First-principles data

## orthorhombic NbTiMo2 (Imm2, no. 44), at the lattice parameters of NbWMo2
DFT-PBEsol results
calculated band gap: 0.00 eV

## CdSbP (C2)
DFT-r2SCAN results
remark: signs depend on the cell's orientation
second-harmonic coefficient (d16): -51.8 pm/V
second-harmonic coefficient (d14): -29.6 pm/V
second-harmonic coefficient (d22): 27.2 pm/V
second-harmonic coefficient (d23): 20.1 pm/V

## tetragonal Ta4Nb4Pd (I4/mmm, no. 139)
DFT-r2SCAN results
resistivity times mean free path along worst axis: 12.3 ×10⁻¹⁶ Ω m²

## Cu(IO3)(OH) (Pnma), at 300 K
r2SCAN+rVV10 results
cubic forces at classical thermal displacements percent of harmonic: 19

## orthorhombic SmZnSb2(151) surface (C222_1, no. 20)
DFT-r2SCAN results
remark: perhaps lowered by a distortion
surface energy: 0.50 J/m2

## SrNi2Ga2 (I4/mmm)
DFT-r2SCAN results
nearest neighbours (Ni–Ga): 2.36 Å
nearest neighbours (Sr–Ga): 3.30 Å

## C49 ZrSi2 (010)/cubic ZnGa2O4 (100) stack
r2SCAN+rVV10 results
shortest distance across: 1.98 Å

## Sc2Pd3Si (P63/mmc)
DFT-r2SCAN results
remark: metallic, and in good metals electrons carry most of the heat
bulk over shear modulus: 2.38
longitudinal sound speed: 5.60 km/s
transverse sound speed: 2.91 km/s
mean sound speed: 3.25 km/s
Debye temperature: 381 K
minimum lattice thermal conductivity: 0.98 W/(m K)

## orthorhombic Mg5Pd2Pt (Pbam, no. 55)
DFT-r2SCAN results
absorption of a small sphere in water (400 to 700 nm): 26 μm²/μm³
absorption of a small sphere in water (700 to 1350 nm): 2.6 μm²/μm³

## triclinic Cu2InAlSeS3 (P1, no. 1), n-type carriers
r2SCAN + spin-orbit coupling results
Seebeck coefficient at 900 K (doping 1e+18 per cm³): -425 μV/K
Seebeck coefficient at 900 K (doping 1e+19 per cm³): -238 μV/K
Seebeck coefficient at 900 K (doping 1e+20 per cm³): -95 μV/K

## orthorhombic BaSr2CaTe4 (Cmmm, no. 65)
TASK results
remark: doubtful
mean electron effective mass: 0.38 m_e

## tetragonal Pd2NiAl (I4/mmm, no. 139)
DFT-r2SCAN results
net magnetic moment: 0.00 μB/atom

## TiGeO4 (P21/c), interstitial H, in the growth that favours it most
r2SCAN with HSE06 band edges results
remark: further charges may be stable
formation energy with Fermi level in mid gap: -0.17 eV

## monoclinic Zr3TiSn (P2_1/c, no. 14)
DFT-r2SCAN results
nearest neighbours (Zr–Ti): 2.86 Å
nearest neighbours (Zr–Sn): 3.06 Å

## MgCN2 (I-42d)
r2SCAN+rVV10 results
energy above competing phases: 113 meV/atom

## orthorhombic Ba3H5Br (Cmcm, no. 63)
DFT-HSE06 results
calculated band gap: 3.56 eV

## Rb2NiSb2, (100) film, about 7 Å thick (on the ordered crystal's own axes)
DFT-HSE06 results
ionization energy: 2.95 eV

## orthorhombic SrCrPu2N4 (Cmcm, no. 63)
DFT-r2SCAN results
sizes of spin moments (with spin-orbit coupling, Cr): 1.98 μB
sizes of spin moments (with spin-orbit coupling, Pu): 3.88 μB
sizes of spin moments (with spin-orbit coupling, N): 0.18 μB
net spin moment (with spin-orbit coupling): 11.67 μB per formula unit

## tetragonal Ti2NbFe5B2 (P4/mbm, no. 127)
DFT-r2SCAN results
colour CIELAB (L*): 82
colour CIELAB (a*): -1
colour CIELAB (b*): 2
colour CIELAB (C*): 3

## α-PbO2-type GeO2 (Pbcn), S on O's site, in the growth that favours it most
r2SCAN with HSE06 band edges results
remark: further charges may be stable
formation energy with Fermi level in mid gap: 3.63 eV

## jamesonite (Pb4FeSb6S14)
DFT-r2SCAN results
mean field temperature: 72 K
Curie Weiss temperature: 72 K
magnon bandwidth: 19 meV

## tetragonal Sn4SSe2Te (P4mm, no. 99)
DFT-r2SCAN results
formation energy: -0.34 eV/atom

## cubic ScAl3 (111)/tetragonal BaCu2O2 (100) stack
r2SCAN+rVV10 results
shortest distance across: 1.82 Å
interface dipole: 1.68 eV

## triclinic C14H14Cl2HgN2O (P-1, no. 2)
r2SCAN+rVV10 shifted to the HSE06 gap results
refractive index at 589 nm (at 30° from a): 1.65
refractive index at 589 nm (at 45° from c): 1.96
refractive index at 589 nm (at 36° from b): 2.49